When ZnMoO$_4$ in P2/c, no. 13 is calculated with PET-OMAD-S (machine-learned potential), the unit cell volume is 130.1 Å³ and the number of atoms in the cell is 12.
When Ga2ScB2N5 in R3m is calculated with GGA-PBEsol, the unit cell volume (hexagonal axes) is 289.4 Å³ and the number of atoms in the cell is 30.
When In$_2$GaAsSb$_2$ in P3m1, no. 156 is calculated with GGA-PBEsol, the unit cell volume is 182.9 Å³ and the number of formula units Z is 1.
We ran optB88-vdW on ZrPtSe$_4$ in P2/m, no. 10 and found that its unit cell volume (6 atoms) is 144.6 Å³ and its volume per atom is 24.10 Å³.
When V$_4$Mo$_2$O$_{13}$ in P1, no. 1 is calculated with r²SCAN+U, the unit cell volume is 235.6 Å³ and the number of atoms in the cell is 19.
We ran r2SCAN meta-GGA on Sr2ZnSi2O7 in P-421m and found that its unit cell volume is 331.0 Å³ and its number of formula units Z is 2.
We ran r2SCAN meta-GGA on BaNiIrP$_2$ in I$\bar{4}$m2, no. 119 and found that its unit cell volume (10 atoms) is 193.1 Å³.
When Ga$_3$Al$_3$Sb$_3$Bi$_2$As in Cm, no. 8 is calculated with PET-MAD-S 1.6 (machine-learned potential), the unit cell volume is 694.3 Å³ and the number of atoms in the cell is 24.